Computed values

We ran mBEEF on VIn3O6 [R3, #146] (NM calculation) (remark: doubtful: it includes the strain energy of another functional's geometry) and found that its energy relative to the ferromagnetically initialized configuration is 1477 meV per V atom.